Calculated properties

tetragonal PdCuAsO in P4/nmm by r2SCAN → energy above hull 310 meV/atom, cohesive energy 3.77 eV/atom, states at Fermi level 0.55 per eV per atom, unenhanced Sommerfeld coefficient 5.20 mJ/(mol K²), density 6.52 g/cm³
tetragonal ordered FeCoNiGa0.5Al0.5 in P-4m2 by r2SCAN → energy above hull 61 meV/atom, cohesive energy 4.63 eV/atom, states at Fermi level 0.46 per eV per atom, unenhanced Sommerfeld coefficient 4.32 mJ/(mol K²), density 7.85 g/cm³
orthorhombic MgVB3 in Cmcm by r2SCAN → energy above hull 94 meV/atom, cohesive energy 5.44 eV/atom, states at Fermi level 0.15 per eV per atom, unenhanced Sommerfeld coefficient 1.75 mJ/(mol K²), density 3.83 g/cm³
monoclinic Cr4As3 in Cm by r2SCAN → energy above hull 40 meV/atom, cohesive energy 3.53 eV/atom, states at Fermi level 0.36 per eV per atom, unenhanced Sommerfeld coefficient 6.02 mJ/(mol K²), density 6.31 g/cm³
orthorhombic Zr3Ni6Ge5 in Pmmn by r2SCAN → energy above hull 17 meV/atom, cohesive energy 5.23 eV/atom, states at Fermi level 0.44 per eV per atom, unenhanced Sommerfeld coefficient 14.7 mJ/(mol K²), density 8.17 g/cm³
MnFe5Ni6 in Cmmm by r2SCAN → energy above hull 30 meV/atom, cohesive energy 4.65 eV/atom, states at Fermi level 0.68 per eV per atom, unenhanced Sommerfeld coefficient 19.1 mJ/(mol K²), density 8.36 g/cm³
monoclinic InTi5S8 in C2/m by r2SCAN → energy above hull 21 meV/atom, cohesive energy 5.03 eV/atom, states at Fermi level 0.41 per eV per atom, unenhanced Sommerfeld coefficient 13.4 mJ/(mol K²), density 3.85 g/cm³
tetragonal LaY3Mg2 in P4/mmm by r2SCAN → energy above hull 28 meV/atom, cohesive energy 3.34 eV/atom, states at Fermi level 1.01 per eV per atom, unenhanced Sommerfeld coefficient 14.28 mJ/(mol K²), density 4.14 g/cm³